DFT results

crystal  space group  theory  mean free path of conduction electrons at 300 K with the r2SCAN meta-GGA [nm]
ScHfN2  I4_1/amd  phonons alone in r2SCAN, at 300 K  9.7